Simulation summary

[r²SCAN] TlV2O6 [C2/m]: calculated bandgap = 0.0 eV
[HSE06] AgTcO4Br [C2/m, monoclinic]: calculated bandgap = 1.4 eV
[r²SCAN] Mg2MoO5 [Cmcm, orthorhombic], at 15 GPa: calculated bandgap = 1.9 eV
[HSE06] Ca2TiVO6 [P21/m, monoclinic]: calculated bandgap = 2.1 eV
[HSE06] LiCe2MnS5 [Cmc21]: calculated bandgap = 0.8 eV
[HSE06] ZnSn0.875Si0.125As2 [I-42d], random alloy: calculated bandgap = 0.9 eV
[PBEsol+DMFT] Cr4WC4N [R-3m]: calculated bandgap = 0.0 eV
[HSE06] CaMn3O4 [Pmn21, orthorhombic]: calculated bandgap = 2.2 eV